DFT results

1. Ga₂GeS in I-42d, bands: hse06, direction: fastest, kelvin: 300, field: 100, length: 50, height: 0.19: ensemble Monte Carlo (on r2SCAN's valleys corrected by HSE06, with an input set by hand) (remark: with an input chosen by hand) electron mobility parallel to the electric field (Monte Carlo) 3300 cm²/(V s)
2. ZnCu₂SiSe₂S₂ in C2, bands: hse06, direction: fastest, kelvin: 300, field: 100, length: 50, height: 0.15: ensemble Monte Carlo (on r2SCAN's valleys corrected by HSE06, with an input set by hand) (remark: with an input chosen by hand) electron mobility parallel to the electric field (Monte Carlo) 710 cm²/(V s)